{"compound": "Hf3TiNi2Si4", "space_group": "Amm2", "method": "r2SCAN meta-GGA", "unit-cell volume [Å³]": 301.5, "number of formula units Z": 2}
{"compound": "MgBeS2", "space_group": "I-42d", "method": "r²SCAN+rVV10", "unit-cell volume [Å³]": 288.3, "number of formula units Z": 4}
{"compound": "Fe3Co4Ge", "space_group": "P4/mmm", "method": "r2SCAN meta-GGA", "unit-cell volume (8 atoms) [Å³]": 92.40}
{"compound": "PbHgTe2", "space_group": "P3m1", "method": "r²SCAN+D3(BJ)", "unit-cell volume (8 atoms) [Å³]": 306.5, "volume per atom [Å³]": 38.32}